First-principles data

compound, space group, theory, remark, result
monoclinic HgMnCl₆, "C2/m, #12", HSE06 hybrid DFT, another spin order may be lower, total magnetic moment 3.00 μB per formula unit
antifluorite Rb2Se, Fm-3m, r2SCAN meta-GGA, -, total magnetic moment per formula unit 0.00 μB
orthorhombic Y₂Co₂Al, "Immm, #71", r2SCAN+rVV10, the magnetic order is undecided, magnetic moment 0.00 μB/formula unit
hexagonal CrPb₂, "P6₂22, #180", DFT (PBEsol), not the ground state, total spin moment 4.08 μB/formula unit
rhombohedral LaNiO₂, "R3̄m, #166", PBEsol+SOC, another spin order may be lower, total magnetization 0.99 μB per formula unit
tetragonal YPt₂Ga₂, "I4/mmm, #139", DFT (PBE), -, magnetic moment 0.00 μB per formula unit
tetragonal Mg₅Zn₂NiO₈, "P4/mmm, #123", r2SCAN+U, -, magnetic moment 0.00 μB/formula unit
Ba2VSe3S, P21, DFT (PBEsol), another spin order may be lower, magnetic moment per formula unit 1.00 μB
MoF3, R-3c, HSE06 hybrid DFT, not the ground state, net magnetic moment 3.0 μB/formula unit
trigonal Na₁₄Cd₂O₉, "P3̄, #147", r2SCAN meta-GGA, -, magnetic moment per formula unit 0.00 μB
zincblende GeSi, "F4̄3m, #216", r2SCAN+rVV10, -, magnetic moment 0.00 μB/formula unit
L12 CrPt₃, "Pm3̄m, #221", DFT (PBEsol), -, total magnetic moment 2.66 μB per formula unit
hexagonal CrWN₂, "P6̄m2, #187", DFT (PBE), not the ground state, total magnetic moment 1.48 μB per formula unit
KNaSe2O7, P-1, r2SCAN meta-GGA, -, total magnetization 0.00 μB per formula unit
Ba2Ag2O, P-3m1, r2SCAN meta-GGA, -, total magnetic moment 0.00 μB/formula unit
monoclinic GaV₃O₈, "Cm, #8", r2SCAN+U, the magnetic order is undecided, magnetic moment 2.00 μB per formula unit
triclinic Bi₁₆Ti₁₅VO₅₆, "P1̄, #2", r2SCAN meta-GGA, the magnetic order is undecided, magnetic moment 1.00 μB per formula unit
YPd2Si, Pnma, r2SCAN meta-GGA, -, total magnetic moment 0.00 μB per formula unit
trigonal KMgC₃Sb, "P3̄m1, #164", r2SCAN+rVV10, -, net moment m per formula unit 0.00 Bohr magnetons
BePtSe3, P3m1, r2SCAN+rVV10, the magnetic order is undecided, total spin moment 0.08 μB/formula unit
orthorhombic SrCo₂Ga₃, "Cmcm, #63", r2SCAN meta-GGA, -, magnetic moment 0.00 μB/formula unit
tetragonal LiAlH₄, "I4₁/a, #88", r2SCAN meta-GGA, -, total magnetic moment 0.00 μB/formula unit
cubic HfRuTe, "F4̄3m, #216", r2SCAN+rVV10, -, total magnetic moment 0.00 μB per formula unit
GdAlO₃ perovskite, -, vdW-DF-cx, in its own antiferromagnetic order, total spin moment 0.00 μB per formula unit